## Tl₂PbUSe₄ (thallium lead uranium selenide) (space group P2/m)
hybrid DFT (HSE06) results
computed energy gap: 1.40 eV

## Li₂SrSiTe₄ (space group I4̄2m)
r²SCAN + SOC results
spin splitting of the valence band: 0.00 meV
linear spin-splitting coefficient for holes: 0.10 eV Å
conduction-electron spin splitting: 0.00 meV
conduction-band spin-splitting coefficient α: 0.05 eV Å